Calculated properties

r2SCAN+U+rVV10 predicts that monoclinic V3SI7 (Cm) has a V spin moment magnitude (with SOC) of 1.90 μ_B and a net spin moment μS from a spin-orbit calculation of 6.03 μB per formula unit. r2SCAN gives monoclinic CaCoZn11 (C2/m) an average Ca Bader charge of 1.35 e, an average Co Bader charge of -0.30 e and an average Zn Bader charge of -0.10 e. HSE06 predicts that cubic CdTe2 (Pa-3) has a computed minimum direct band gap of 1.36 eV. r2SCAN gives orthorhombic BaMg2Ga3 (Cmcm) a number of 5p electrons per barium atom in filled states of 6.0, an occupied Ba 5p band center relative to the Fermi level of -13.74 eV, a number of 4s electrons per gallium atom in filled states of 1.4, an occupied Ga 4s band center relative to the Fermi level of -6.11 eV, a number of 4p electrons per gallium atom in filled states of 2.9 and an occupied Ga 4p band center relative to the Fermi level of -2.39 eV. HISS predicts that monoclinic ZrSn2Se6 (C2/m) has a computed minimum direct band gap of 1.344 eV. HSE06 gives C on Si's site next to O on N's site in beta-Si3N4 (P63/m) (remark: C_Si–O_N(-7) can rearrange into a lower defect; the host may rearrange around C_Si–O_N(-7); C_Si–O_N(-7) may not be converged; some electrons of C_Si–O_N(-7) may be the host's own; shallow levels aren't counted) a lowest stable q of -7 e. HSE06 predicts that a Bi-on-Nb substitution in O0.7143Nb0.2857 glass (remark: this method failed its lab check; a learned potential made the glass; the carrier often lies away from the defect) has a CTL standard deviation across sites, (-2/-3), relative to E_VBM of 0.09 eV. r2SCAN gives hexagonal MnPdGe (P-62m) (remark: without LO-TO splitting) a highest Γ-point phonon frequency of 241 1/cm. r2SCAN+rVV10 gives rhombohedral LaMn2SnBi5 (R3m) a computed energy gap of 0.0 eV. r2SCAN gives rhombohedral La3LuZr4O14 (R-3m) a conduction-band effective mass of 0.85 m₀. r2SCAN gives monoclinic La2Mo3O12 (C2/c) (at 300 K) a lattice contribution to the thermal conductivity of 1.4 W/(m K), a monoisotopic lattice thermal conductivity of 1.4 W/(m K), a phonon thermal conductivity κph in grains of size 100 nm of 1.2 W/(m K), a lattice thermal diffusivity (D_lat) of 0.68 mm²/s, a volumetric heat capacity at constant volume of 2.06 MJ/(m³ K) and an anharmonic phonon linewidth as a percentage of phonon frequency (weighted by heat capacity) of 3.3. HSE06 gives rhombohedral NaGdSe2 (R-3m) a computed energy gap of 2.6 eV. r2SCAN with HSE06 band edges predicts that interstitial O in CaMg3(CO3)4 (R32) (remark: further charges may be stable) has an emission linewidth at 300 K for electron capture by the -1 charge state of 1.05 eV. r2SCAN+rVV10 predicts that BiCmBr6 (C2) has an opposite-spin valence band edge below the VBM of 0.10 eV and an opposite-spin conduction band edge above the CBM of 0.49 eV. r2SCAN+rVV10 gives InTaF8 (C2) an E_f of -3.2 eV per atom. r2SCAN+U+rVV10 predicts that triclinic C8H13BaCoNO10 (P-1) has a computed energy gap of 3.6 eV. r2SCAN with HSE06 band edges gives an O self-interstitial in inverse perovskite Ca3SnO (in the growth that favours it most) a defect formation energy at the valence band maximum (q = +1) of 2.87 eV, a defect formation energy at the valence band maximum (q = 0) of 2.24 eV, a defect formation energy at the valence band maximum (q = -1) of 2.77 eV and a defect formation energy at the valence band maximum (q = -2) of 3.69 eV. r2SCAN gives tetragonal BaNb4O5F (P4/mmm) (remark: without scattering by electrons; metallic, and in good metals electrons carry most of the heat; the lattice part leaves out scattering by electrons, so may be too high) a lattice thermal conductivity along the a axis at 300 K from the Boltzmann transport equation with r2SCAN of 11.13 W/(m K), a κ_lat,b (300 K, BTE, r2SCAN) of 11.13 W/(m K), a c-axis lattice thermal conductivity at 300 K from the Boltzmann transport equation with r2SCAN of 5.12 W/(m K), a mean κ_lat at 300 K with no phonon–isotope scattering (r2SCAN phonon BTE) of 9.19 W/(m K) and a LTC in the direction of easiest heat flow at 300 K from the phonon Boltzmann equation at the r2SCAN level of 11.13 W/(m K). r2SCAN predicts that FeCo14Ni (Amm2) has an electronic density of states at the Fermi level N(EF) of 0.59 per eV per atom. PET-OMAD-S (machine-learned potential) predicts that rhombohedral RbYBiH (R3m) (remark: without LO-TO splitting) has a highest Γ-point phonon frequency of 1171 1/cm. HSE06 predicts that a (001)-oriented surface of tetragonal Co2Cu2Al (I4/mmm) (14.2 Å film) has a net magnetization of 0.6 μB/atom. r2SCAN+U gives orthorhombic Ba4Fe3O10 (Cmce) an E_f of -2.3 eV per atom. r2SCAN with HSE06 band edges predicts that an In antisite on the S site in normal spinel MgIn2S4 has an unpaired-electron count n_unp at a net charge of +3 of 0.00, an unpaired-electron count n_unp at a net charge of +1 of 0.00 and an unpaired-electron count n_unp at a net charge of -2 of 1. HSE06 predicts that hexagonal HoH3 has an intrinsic S at 300 K of 39 uV/K, an intrinsic S at 600 K of 27 uV/K and an intrinsic S at 900 K of 22 uV/K.